Calculated properties

WC predicts that CdPbSeTe [P4/nmm] has a cell volume per atom of 28 Å3/atom.
r2SCAN+rVV10 gives the sodium strontium zirconium chloride Na2SrZrCl8 [P2/m] an average atomic basin volume of sodium from Bader analysis of 9.4 Å3, an average atomic basin volume of strontium from Bader analysis of 19.3 Å3, an average atomic basin volume of zirconium from Bader analysis of 11.7 Å3 and an average atomic basin volume of chlorine from Bader analysis of 34.4 Å3.
r2SCAN+rVV10 gives a Zr(10-10) [P63/mmc]/ZnSb2O6(101) [P42/mnm] junction (remark: this method failed a lab check: work of separation) an interfacial work of separation of 6.64 J/m².
r²SCAN predicts that Hf3ZrO8 [I-42m] (+1% biaxial strain in the (001) plane) has a cell parameter a of 5.118 angstrom, a c of 10.37 angstrom, a density ρ of 9.225 g/cm³, an average nearest-neighbour interatomic distance of 2.070 angstrom, a distance from zirconium to the closest atom in its first coordination shell of 2.083 angstrom and a longest Zr–neighbour distance in the first coordination sphere of 2.083 angstrom.
r²SCAN predicts that MnPt4Cu4 intermetallic [I4/mmm] has a Mn 3d partial density of states at the Fermi level per eV per Mn atom of 0.30, a Pt 5d partial density of states at the Fermi level per eV per Pt atom of 0.59 and a Cu 3d partial density of states at the Fermi level per eV per Cu atom of 0.21.
HSE predicts that the (110) facet of neodymium phosphide NdP5 [P21/m] (top layer a half layer of P, then NdP, from the bulk band edges) (remark: 4f levels left out) has a CBM depth below vacuum of 4.3 eV.
r2SCAN+rVV10 predicts that an InSe(0001) [R3m]/CdS(111)B [F-43m] junction, coincidence cell 2 has an interfacial work of separation of 0.410 J/m², a d_min (film–substrate) of 2.63 angstrom and a dipole-induced potential shift at the interface of -0.259 eV.
r2SCAN+rVV10 gives MgZnSnSe4 [I-4] a G-modulus of 19.5 GPa, a Young's modulus E of 49.7 GPa, a Poisson coefficient of 0.28, a density ρ of 4.72 g/cm³, a modulus of hydrostatic compression of 37.1 GPa and a universal anisotropy index A^U of 1.2.
PET-OMat-S (machine-learned potential) predicts that Y2SbSe [R-3m] (using the Sc2SbSe cell parameters) has a softest optical mode frequency at q = 0 (negative if unstable) of 160.8 cm-1.
r2SCAN + SOC gives n-type carriers in BaPd(IO3)4 [P1] a (S²σ/τ)_max at room temperature of 10 ×10¹⁰ W/(m K² s), a (S²σ/τ)_max at T = 600 K of 11 ×10¹⁰ W/(m K² s) and a (S²σ/τ)_max at T = 900 K of 9.5 ×10¹⁰ W/(m K² s).
r2SCAN+rVV10 shifted to the HSE06 gap predicts that AcTeCl [Pnma] has an index of refraction for a-polarized light (589 nm) of 2.72, a refractive index along the b axis at 589 nm of 2.71 and a refractive index for 589 nm light polarised parallel to the c-axis of 2.59.
r²SCAN gives the lanthanum platinum silicide La2Pt3Si [Pmm2] a R at λ = 450 nm of 44 %, a R at λ = 550 nm of 48 %, a R at λ = 633 nm of 53 % and a R at λ = 650 nm of 53 %.
BEEF-vdW predicts that CoAg3Cu2 intermetallic [P3m1] has a density of states N(E) averaged over approximately EF ± 0.2 eV of 0.526 states/eV per atom, a spin polarisation of the electronic states near the Fermi level of -46.61 % and a largest local spin magnetic moment μ_spin of 1.745 Bohr magnetons.
HSE gives spinel CdAl2S4 [Fd-3m] a computed VBM–CBM gap of 3.5 eV. Experimentally, CdAl2S4 (tetragonal, I-4) has a band gap of 4.2 eV (approximate).
r2SCAN+rVV10 predicts that a BN(0001) [P63/mmc]/PrOI(001) [P4/nmm] junction has an interfacial work of separation of 0.259 J/m², a d_min (film–substrate) of 3.66 angstrom and a dipole-induced potential shift at the interface of -0.103 eV.
r²SCAN predicts that the francium thallium tantalum oxide FrTl2TaO4 [I-42m] has a softest optical mode frequency at q = 0 (negative if unstable) of -40.99 cm-1.
r2SCAN+rVV10 and r2SCAN gives CsCu2ICl2 [P21/m] a wavenumber of the most intense infrared band of 228 cm-1, an IR intensity of the most intense mode of 84.4 km/mol, an infrared intensity sum of 382 km/mol and a max. polar LO freq. of 245 cm-1.
r²SCAN predicts that Ba5Ga2Sb [I4/mcm] has a DOS(EF) of 0.45 per eV per atom.
r2SCANh gives V substituting for Zn in rock-salt ZnO [Fm-3m] (6.25% V) a computed width of the largest electronic gap close to EF of 2.177 eV, a net spin magnetisation per cell of 2.997 Bohr magnetons and a largest local spin magnetic moment μ_spin of 2.573 Bohr magnetons. Experimentally, undoped ZnO (wurtzite, P63mc) has a band gap of 3.37 eV.
r²SCAN predicts that NbRu4Sn3 intermetallic [I4/mmm] has an elastic stiffness C11 of 322 GPa, an elastic stiffness C12 of 166 GPa, an elastic stiffness C13 of 144 GPa, an elastic stiffness C33 of 341 GPa, an elastic stiffness C44 of 70.9 GPa and an elastic stiffness C66 of 65.6 GPa.
HSE06+D3(BJ) predicts that the zirconium titanium tin sulfide ZrTi2SnS8 [P2/m] (-0.75% (001) biaxial strain) has a computed minimum direct energy gap of 1.183 eV.
r²SCAN gives Cl substituting for O (site 3 of 4) in MgZnO2 [Cmmm] (1 in 12) a cell parameter a of 4.379 angstrom, a cell length b of 13.07 angstrom, a c of 4.328 angstrom, a mean dopant–neighbour distance over the 6 closest atoms of 2.392 angstrom and a change in average atomic volume of 8.478 %.
r2SCAN+U gives the molybdenum oxide Mo2O3 [R-3c] (at T = 300 K) a κL of 29 W/(m K), a lattice thermal conductivity κ_pure of isotopically pure material of 30 W/(m K), a polycrystalline lattice thermal conductivity (100 nm grain size) of 14 W/(m K), a lattice thermal diffusivity of 11 mm²/s, a volumetric specific heat at constant volume of 2.64 MJ/(m³ K) and a heat-capacity-weighted mean anharmonic linewidth relative to frequency (%) of 0.82.
r²SCAN gives MgRuGa2 intermetallic [Cmcm] an average atomic basin volume of magnesium from Bader analysis of 6.1 Å3, an average atomic basin volume of ruthenium from Bader analysis of 22.9 Å3 and an average atomic basin volume of gallium from Bader analysis of 17.8 Å3.
optB88-vdW predicts that Ir8NbSn15 [F-43m] has a density of states N(E) averaged over approximately EF ± 0.4 eV of 0.420 states/eV per atom.
r2SCAN+U predicts that Cs3PuO4(OH)2·H2O [P21/c] has a Js of 0.047 T.
PET-MAD-S 1.6 (machine-learned potential) predicts that TaMoW8 intermetallic [P-1] has a G_VRH of 117.3 GPa, an aggregate Young's modulus Y (VRH) of 299.0 GPa, a Poisson's ratio (Voigt–Reuss–Hill average) of 0.274, a vL (polycrystal) of 4.571 km s⁻¹, a transverse sound velocity vt of the polycrystalline aggregate of 2.551 km s⁻¹ and an elastic Debye temperature θD of 334.9 K.
GGA-PBEsol gives Hf3TiPd12 intermetallic [P-3m1] a cell volume per atom of 15 Å3/atom.
r2SCAN with HSE06 band edges gives antisite sodium on the tantalum sublattice (Na_Ta) in sodium tantalum oxide NaTa3O8 [Ibam] (crystallographic position 8j, x/a = 0.24, y/b = 0.26, z/c = 0) a PL FWHM (300 K, electron capture, initial charge 0) of 0.67 eV.
r²SCAN predicts that double perovskite Sr2TmRuO6 (at T = 300 K) has a cutoff frequency for 50% of the phonon heat transport of 61 cm-1 and a cutoff frequency for 90% of the phonon heat transport of 172 cm-1.
r2SCAN+rVV10 predicts that an YPd3(100) [Pm-3m]/BaZrO3(100) [Pm-3m] junction (remark: this method failed a lab check: work of separation) has an interfacial work of separation of 1.98 J/m².
r²SCAN gives the calcium nickel copper antimonide Ca2NiCu3Sb4 [P-4m2] an Im ε_inter at ħω = 0.5 eV of 86, an Im ε_inter at ħω = 0.75 eV of 45, an Im ε_inter at ħω = 1 eV of 19, an Im ε_inter at ħω = 1.25 eV of 8.1, an Im ε_inter at ħω = 1.5 eV of 6.0 and an Im ε_inter at ħω = 2 eV of 9.2.